{"formula": "RbCdBr3", "sg": "Pnma", "xc": "r2SCAN+rVV10", "vibrational entropy (50 K) [J/(mol K)]": 49.0, "vibrational entropy (100 K) [J/(mol K)]": 112.5, "vibrational entropy (200 K) [J/(mol K)]": 192.0, "vibrational entropy (298 K) [J/(mol K)]": 240.5, "vibrational entropy (600 K) [J/(mol K)]": 326.5, "vibrational entropy (1000 K) [J/(mol K)]": 390.0}
{"formula": "Ca2AlNbO6", "sg": "P21/c", "xc": "r2SCAN", "isochoric heat capacity (50 K) [J/(mol K)]": 17, "isochoric heat capacity (100 K) [J/(mol K)]": 67, "isochoric heat capacity (200 K) [J/(mol K)]": 146, "isochoric heat capacity (298 K) [J/(mol K)]": 188, "isochoric heat capacity (600 K) [J/(mol K)]": 230, "isochoric heat capacity (1000 K) [J/(mol K)]": 242}